Simulation summary

Q: What does r2SCAN+D3(BJ)-ATM give for hexagonal Mg2PtAl (P63/mmc)?
A: The volume of the unit cell (8 atoms) is 139.9 Å³.

Task: estimate the PET-OMat-S+D3(BJ) (machine-learned potential) result for monoclinic InGa2TeSSe (Cm).
Answer: volume of the unit cell (Z = 4) 653.6 Å³

Q: What does r2SCAN give for monoclinic ScHfO3(OH) (P21/c)?
A: The volume of the unit cell (28 atoms) is 282.5 Å³.

Task: estimate the PBEsol result for hexagonal BaTiO3 (P63/mmc).
Answer: volume of the unit cell 144.5 Å³ and number of formula units Z 2

Q: What does r2SCAN give for Ac5TlAl5 (P-6m2)?
A: The volume of the unit cell (Z = 1) is 323.6 Å³ and the volume per atom is 29.42 Å³.

Task: estimate the PET-OMAD-S (machine-learned potential) result for Ti3MoSi4 (Pm).
Answer: volume of the unit cell 114.2 Å³, number of atoms in the cell 8 and volume per atom 14.27 Å³

Q: What does MACE-MPA-0 (machine-learned potential) give for GeSi9 (R3m)?
A: The volume of the unit cell (hexagonal axes) is 620.7 Å³ and the number of atoms in the cell is 30.

Q: What does r2SCAN give for orthorhombic BaMn2BiSb (Cmcm)?
A: The volume of the unit cell (20 atoms) is 581.6 Å³.

Task: estimate the r2SCAN+rVV10 result for ZrP (Fm-3m).
Answer: volume of the unit cell (8 atoms) 147.1 Å³ and volume per atom 18.39 Å³

Q: What does r2SCAN+U give for triclinic BaCo2(AsO4)2 (P-1)?
A: The volume of the unit cell (13 atoms) is 178.1 Å³.

Task: estimate the PBE+D3(BJ) result for monoclinic WMo3S5Se3 (Cm).
Answer: volume of the unit cell 437.2 Å³, number of atoms in the cell 24 and volume per atom 18.22 Å³

Q: What does r2SCAN give for tetragonal Pr4Si2O7Se3 (I41/amd)?
A: The volume of the unit cell is 2175 Å³, the number of atoms in the cell is 128 and the volume per atom is 16.99 Å³.

Q: What does r2SCAN give for HfZr2Ga4 (Immm)?
A: The volume of the unit cell (14 atoms) is 258.4 Å³ and the volume per atom is 18.46 Å³.

Task: estimate the HSE06 result for hexagonal PtAu (P63/mmc).
Answer: volume of the unit cell 65.15 Å³, number of atoms in the cell 4 and volume per atom 16.29 Å³

Task: estimate the r2SCAN result for orthorhombic BaSrAg4 (Immm).
Answer: volume of the unit cell 338.7 Å³ and number of formula units Z 2

Q: What does PBEsol give for tetragonal In4AsP2N (P-42m)?
A: The volume of the unit cell (Z = 1) is 185.6 Å³.